Within HSE06 with spin-orbit coupling, Sc3SbTe3 (Pm-3m) is found to have a HSE06 energy gap without minus with spin-orbit interaction of 0.00 eV.